| Formula | Symmetry | Functional | Result |
|---|---|---|---|
| CuLuSeTe | P3m1 | r2SCAN | cell volume V 100.1 Å³; number of atoms in the cell 4 |
| full-Heusler HfNi2Sn | - | r2SCAN+rVV10 | volume of the conventional unit cell 238.9 Å³; number of atoms in the cell 16 |
| TaMoS4 | Pm | PBE+D3(BJ) | unit cell volume (Z = 1) 106.6 Å³ |
| As2PtTh2 | P6_3/mmc | rev-vdW-DF2 | cell volume V (Z = 2) 235.6 Å³; volume per atom 23.56 Å³ |